Simulation summary

crystal  space group  functional  remark  result
monoclinic Na<sub>3</sub>ScF<sub>6</sub>  -  r²SCAN+rVV10  -  magnetic moment 0.00 μB per formula unit
InAl<sub>3</sub>As<sub>4</sub>  P-43m, No. 215  r²SCAN+rVV10  -  magnetic moment per formula unit 0.00 μB
half-Heusler FeTiTe  -  r²SCAN+rVV10  -  magnetic moment 0.00 μB/formula unit
UTaO<sub>5</sub>  P222<sub>1</sub>, No. 17  r²SCAN+rVV10  -  net magnetic moment 0.00 μB per formula unit
SrCaCu<sub>4</sub>  Imm2, No. 44  DFT-PBEsol  -  total magnetic moment 0.00 μB per formula unit
Au<sub>12</sub>ZnIn<sub>3</sub>  Pmm2, No. 25  DFT (r2SCAN)  -  total spin moment 0.00 μB per formula unit
Ca<sub>2</sub>Cu<sub>5</sub>N<sub>3</sub>  P2<sub>1</sub>/m, No. 11  DFT (r2SCAN)  -  magnetic moment 0.00 μB per formula unit
Ba<sub>2</sub>CrSbO<sub>6</sub>  Fm-3m, No. 225  PBE0  other calculations of this phase find no net moment  magnetic moment per formula unit 3.0 μB